First-principles data

Crystal	Space group	Method	Result
NbO2	#81	r2SCANh	cell volume V 532.4 Å³; number of formula units Z 12; volume per atom 14.79 Å³
Hf3IrAl3Si2	#189	optB88-vdW	volume of the conventional unit cell (9 atoms) 150.6 Å³
MnCrF5	#15	r2SCAN	volume of the conventional unit cell (Z = 4) 359.2 Å³
In2Al2NSb3	#156	AM05	unit cell volume 216.1 Å³; number of atoms in the cell 8; volume per atom 27.01 Å³
CaZnO2	#152	MACE-MPA-0 (machine-learned potential)	volume of the conventional unit cell (12 atoms) 172.9 Å³
Ti3SnO8	#215	r2SCAN	volume of the unit cell 117.1 Å³; number of atoms in the cell 12
Zr16O7N17	P1	r2SCAN	unit cell volume (40 atoms) 522.4 Å³; volume per atom 13.06 Å³
YSc2N3	#164	PBE	volume of the unit cell (6 atoms) 75.30 Å³
AlNbO4	#115	r2SCAN	unit-cell volume (Z = 1) 59.00 Å³
cubic BaTiO3	#221	PET-OMAD-S+D3(BJ) (machine-learned potential)	cell volume (Z = 1) 61.48 Å³; volume per atom 12.30 Å³
Y2PPo	#141	r2SCAN	volume of the unit cell (Z = 4) 437.6 Å³
fluorite-type SrCl2	#225	HSE06+D3	unit-cell volume 338.8 Å³; number of atoms in the cell 12
AgRhGeS4	#74	MACE-MPA-0 (machine-learned potential)	cell volume V (Z = 4) 539.6 Å³
TaRuRhCo	#47	PBEsol	volume of the unit cell 53.72 Å³; number of formula units Z 1
Mg6GeO8	#225	r2SCAN	volume of the conventional unit cell 589.8 Å³; number of atoms in the cell 60
Cs3Rb3Au4I2	#12	LDA	unit cell volume 1017 Å³; number of formula units Z 2; volume per atom 42.36 Å³
antifluorite Rb2O	-	HSE06	unit cell volume (Z = 4) 311.3 Å³
Sc2CuPd	#225	r2SCAN	unit-cell volume (16 atoms) 279.5 Å³; volume per atom 17.47 Å³
AgGaP2Se6	P-31c	HSE06+D3	conventional cell volume 480.0 Å³; number of formula units Z 2
SiGe5O12	#8	r2SCAN	unit cell volume (36 atoms) 515.5 Å³
U4ReOsAl6	P-3m1	PBEsol	unit-cell volume (Z = 1) 211.6 Å³; volume per atom 17.63 Å³
SrCaO2	P4/mmm	PBE	cell volume (4 atoms) 63.69 Å³; volume per atom 15.92 Å³
Ru2CuAl3	#65	r2SCAN	conventional cell volume 157.4 Å³; number of formula units Z 2
ZrTaSi	#129	PBEsol	unit-cell volume (6 atoms) 106.5 Å³
Ta2V3C2N3	#187	HSE06	unit cell volume (Z = 1) 95.86 Å³
In2BiP	P-4m2	r2SCAN	unit cell volume (4 atoms) 126.6 Å³
Ca4AsP11	P1	HSE06	unit cell volume 360.2 Å³; number of formula units Z 1
Mn2FeN3	I4/mmm	r2SCAN	volume of the conventional unit cell (12 atoms) 110.0 Å³
Pb2Sn2Te3Se	I4/mmm	PBEsol	unit-cell volume (16 atoms) 499.7 Å³
HfMn2Co3Sb3	#44	r2SCAN	unit cell volume (18 atoms) 313.9 Å³
C17H21NO	#2	r2SCAN+rVV10	unit-cell volume (Z = 2) 638.4 Å³
Hf3NbRu2Zn2	I4mm	PET-OMAD-S (machine-learned potential)	unit-cell volume (16 atoms) 266.6 Å³; volume per atom 16.66 Å³